Computed values

crystal & space group & theory & result & measured \\
\hline
TiOI & Pmmn & r²SCAN+U+rVV10 & energy above hull 16 meV/atom; density 4.88 g/cm³; formation energy with spin-orbit coupling -2.147 eV/atom & - \\
Na2Bi2PaSe6 & C2/m & r²SCAN+rVV10 & energy above hull 16 meV/atom; cohesive energy 3.82 eV/atom; density 6.18 g/cm³; formation energy with spin-orbit coupling -0.998 eV/atom & - \\
Ca3MoO6 & R-3 & DFT (r2SCAN) & energy above hull 0.0 meV/atom; cohesive energy 5.83 eV/atom; density 3.76 g/cm³ & - \\
RbAcSnS3 & P21/m & r²SCAN+rVV10 & energy above hull 65 meV/atom; cohesive energy 4.46 eV/atom; density 4.34 g/cm³; formation energy with spin-orbit coupling -1.560 eV/atom & - \\
Nb₃MnO₈ & Cm & r²SCAN+U & energy above hull 60 meV/atom; density 4.65 g/cm³ & - \\
SrLaGaO4 & Cmcm & DFT (r2SCAN) & energy above hull 7 meV/atom; cohesive energy 5.83 eV/atom; density 6.41 g/cm³ & SrLaGaO4 (K2NiF4 type, I4/mmm): density = 6.388 g/cm³ \\
NbMnF₆ & P-1 & r²SCAN+U & energy above hull 0.0 meV/atom; density 3.66 g/cm³ & - \\
Mn₃Ca₃N₅ & P-1 & DFT (r2SCAN) & energy above hull 47 meV/atom; cohesive energy 4.49 eV/atom; density 4.01 g/cm³ & - \\